DFT results

Hf2AuGa2 (P4/mbm) by DFT-r2SCAN -> shear modulus 90.8 GPa, Young's modulus 225 GPa, Poisson ratio 0.24, density 12.9 g/cm³, hydrostatic bulk modulus 143 GPa, universal anisotropy index 0.20
MgInMoF6 (P-31c) by r²SCAN+U -> shear modulus 12.6 GPa, Young's modulus 34.1 GPa, Poisson ratio 0.35, density 3.81 g/cm³, hydrostatic bulk modulus 34.8 GPa, universal anisotropy index 0.81
Na4Sr2SiP4 (Cc) by DFT-r2SCAN -> shear modulus 23 GPa, Young's modulus 57 GPa
Ta2C (Pnnm) by DFT-r2SCAN -> shear modulus 152 GPa, Young's modulus 384 GPa, Poisson ratio 0.27, density 15 g/cm³, hydrostatic bulk modulus 275 GPa, universal anisotropy index 0.19; vs observed: Ta2C (phase not stated): density 15.1 g/cm³ (298 K, specific gravity relative to water)
AgBiSCl2 (Cmcm) by r²SCAN+rVV10 -> shear modulus 18 GPa, Young's modulus 49 GPa
YMnFeO5 (Pbam) by r²SCAN+U -> shear modulus 87 GPa, Young's modulus 226 GPa
SrCdGa4O8 (Imm2) by DFT-r2SCAN -> shear modulus 39 GPa, Young's modulus 104 GPa
TlMnO3 (Pnma) by DFT-r2SCAN -> shear modulus 56 GPa, Young's modulus 152 GPa
Mg2Si5N8 (Cc) by DFT-r2SCAN -> shear modulus 112 GPa, Young's modulus 274 GPa
Zr2GaAl3 (R-3m) by DFT-r2SCAN -> shear modulus 102 GPa, Young's modulus 239 GPa, Poisson ratio 0.18, density 5.31 g/cm³, hydrostatic bulk modulus 122 GPa, universal anisotropy index 0.01
Fe5Co4Ge (C2/m) by DFT-r2SCAN -> shear modulus 109 GPa, Young's modulus 273 GPa
Y2PdSb2 (P63mc) by r²SCAN+rVV10 -> shear modulus 41.7 GPa, Young's modulus 107 GPa, Poisson ratio 0.28, density 6.95 g/cm³, hydrostatic bulk modulus 79.5 GPa, universal anisotropy index 0.33